First-principles data

Formula & Space group & Case & Functional & Remark & Result \\
\hline
P-1 HfZrO4(001) [baddeleyite (001)] with a Fm-3m HfN(100) overlayer & - & - & r2SCAN+rVV10 & - & shortest distance across 2.05 Å; interface dipole -1.20 eV \\
Cd2MgS3 & P-3m1 & - & BEEF-vdW & - & volume 20.2 Å³ per atom \\
La2Pd3CuSi4 & P-4m2 & - & r²SCAN & - & volume 18.1 Å³ per atom \\
PtHf3N & Pnma & - & r²SCAN & - & formation energy -1.32 eV per atom \\
Cd3MgSeTe3 & P3m1 & - & GGA-PBEsol & - & computed smallest direct gap 0.539 eV \\
HgMgS2 & P3m1 & - & rSCAN & - & volume 24.4 Å³ per atom \\
UPrBa2O6 & I4/m & - & r2SCAN+U & - & net moment without 4f moments 0.00 μB per formula unit \\
Zn4Hg2S3Se3 & P3m1 & +1% axial strain in the [0001] direction & GGA-PBEsol & without LO-TO splitting & highest zone-center phonon frequency 324 cm⁻¹ \\
Al2CuAgSe4 & I-42m & (1 0 2)-oriented surface, terminated by Se over AgCuAl2Se2 & r²SCAN & - & tensile surface stress averaged over directions 0.6 N/m \\
Ga4Al2BSb7 & R3m & - & PET-OMAD-S (machine-learned potential) & - & formation energy 0.02 eV per atom \\
orthorhombic inverse perovskite Sr3SiO & - & +4.5% [010]/[001] shear strain & r²SCAN & - & hole mass (harmonic mean over directions) 0.230 m_e; energy relative to the unstrained cell 5.836 meV/atom; shear stress 1.603 GPa \\
Co4PdPt3 & P4mm & spin-restricted & GGA-PBEsol & - & volume 12.5 Å³ per atom \\